Calculated properties

compound  symmetry  system  theory  result  experiment
RbBa4F10  No. 139  -  r²SCAN  energy above the hull (EAH) 56 meV/atom; E_coh per atom 4.88 eV per atom; density of states at the Fermi energy 0.33 per eV per atom; bare Sommerfeld coefficient 11.7 mJ/(mol K²); calculated density 4.46 g/cm³  -
Li2NiTiO4  No. 10  -  a learned potential, harmonic, at constant volume, without any electrons' part, on a structure that the potential relaxed and DFT didn't  lattice specific heat Cv at 298 K (harmonic phonons, ML potential) 151.2 J/(mol K)  -
NaRa4B3N6  No. 229  -  r2SCAN, harmonic, at constant volume  r²SCAN-calculated harmonic lattice heat capacity Cv at 298 K 267 J/(mol K)  -
Sr3Ag2Au3  No. 63  -  r²SCAN  energy above the hull (EAH) 18 meV/atom; E_coh per atom 3.29 eV per atom; density of states at the Fermi energy 0.28 per eV per atom; bare Sommerfeld coefficient 5.28 mJ/(mol K²); calculated density 8.44 g/cm³; ΔHf (incl. SOC) -0.617 eV per atom  -
La2InBi5  Cmmm  -  r2SCAN+rVV10  energy above the hull (EAH) 43 meV/atom; E_coh per atom 3.61 eV per atom; density of states at the Fermi energy 0.53 per eV per atom; bare Sommerfeld coefficient 10.00 mJ/(mol K²); calculated density 9.88 g/cm³; ΔHf (incl. SOC) -0.635 eV per atom  -
Sc4RuGa3  No. 25  -  r²SCAN  energy above the hull (EAH) 79 meV/atom; E_coh per atom 4.48 eV per atom; density of states at the Fermi energy 0.66 per eV per atom; bare Sommerfeld coefficient 12.56 mJ/(mol K²); calculated density 5.36 g/cm³  -
Y3Pd2Ag3  No. 189  -  r²SCAN  energy above the hull (EAH) 11 meV/atom; E_coh per atom 4.23 eV per atom; density of states at the Fermi energy 0.69 per eV per atom; bare Sommerfeld coefficient 13.04 mJ/(mol K²); calculated density 7.66 g/cm³  -
TiTaS2Te2  No. 156  fixed ZrTaS2Te2 cell  PBEsol+DMFT  γ 8.706 mJ/(mol K²)  -
Ga  No. 63  -  r²SCAN  energy above the hull (EAH) 81 meV/atom; E_coh per atom 2.76 eV per atom; density of states at the Fermi energy 0.31 per eV per atom; bare Sommerfeld coefficient 0.73 mJ/(mol K²); calculated density 6.38 g/cm³  Ga (Cmce): Sommerfeld coefficient 0.596 mJ/(mol K²); Ga (orthorhombic, Cmce): density 5.904 g/cm³ (302.8 K, solid); Ga (pseudotetragonal, Cmce): cohesive energy 64.9 kcal/mol (heat of sublimation)
La2In2Ge  No. 63  -  r²SCAN  energy above the hull (EAH) 35 meV/atom; E_coh per atom 4.06 eV per atom; density of states at the Fermi energy 0.45 per eV per atom; bare Sommerfeld coefficient 5.35 mJ/(mol K²); calculated density 6.70 g/cm³  -
Zr2Ti2In  I4/mmm  -  r²SCAN  energy above the hull (EAH) 87 meV/atom; E_coh per atom 4.75 eV per atom; density of states at the Fermi energy 1.06 per eV per atom; bare Sommerfeld coefficient 12.55 mJ/(mol K²); calculated density 6.37 g/cm³  -
Ba2Mg3Zn6  No. 65  -  r²SCAN  energy above the hull (EAH) 55 meV/atom; E_coh per atom 1.79 eV per atom; density of states at the Fermi energy 0.58 per eV per atom; bare Sommerfeld coefficient 15.0 mJ/(mol K²); calculated density 4.43 g/cm³  -